First-principles data

crystal & space group & system & method & electronic heat capacity coefficient γ [mJ/(mol K²)] & experiment \\
\hline
VIn4 & Im-3m & - & PBEsol+DMFT & 31.125 & - \\
A15 Nb$_3$Sn & - & (110)-plane biaxial strain: -3%, cell clamped out of plane & PBEsol+DMFT & 14.932 & unstrained Nb3Sn (A15, Pm-3n): Sommerfeld coefficient = 54.8 mJ/(mol K²) \\